DFT results

With GAM, we obtain for TaCoSi in F4̄3m a unit cell volume (12 atoms) of 173.0 Å³.
With DFT-r2SCAN, we obtain for Ba₃Er₂P₄S₁₆ in Pbcn a cell volume (100 atoms) of 2516 Å³ and a volume per atom of 25.16 Å³.
With optB88-vdW, we obtain for NdGaO₃ in Pnma a cell volume V of 237.4 Å³ and a number of formula units Z of 4.
Calculations on InGaSTe in P3̄m1 with rVV10 yield a volume of the unit cell of 234.3 Å³ and a number of atoms in the cell of 8.
Calculations on WTe₂ in Pa3̄ with rVV10 yield a cell volume V (12 atoms) of 310.3 Å³ and a volume per atom of 25.86 Å³.
Calculations on La₆LuSe₈ in Fm3̄m with PET-OMat-S (machine-learned potential) yield a unit cell volume of 1783 Å³ and a number of formula units Z of 4.
Calculations on NbV₂S in Cmcm with DFT-r2SCAN yield a volume of the unit cell (Z = 4) of 218.7 Å³.
Calculations on cubic CdTe with Stillinger-Weber (force field) yield a volume of the unit cell of 271.8 Å³ and a number of formula units Z of 4.
Calculations on Mg₂Hg₄S₂TeSe₃ in P1 with DFT-r2SCAN yield a volume of the unit cell of 337.3 Å³, a number of atoms in the cell of 12 and a volume per atom of 28.11 Å³.
Calculations on trigonal Te with PET-OMat-S (machine-learned potential) yield a cell volume of 105.5 Å³ and a number of atoms in the cell of 3.
With PET-MAD-S 1.6 (machine-learned potential), we obtain for Sr₂OPo in P4/nmm a unit cell volume (8 atoms) of 222.7 Å³.
Calculations on Sc₂ZnSnO₆ in R3 with LDA+U yield a unit cell volume (hexagonal axes) of 335.6 Å³ and a number of formula units Z of 3.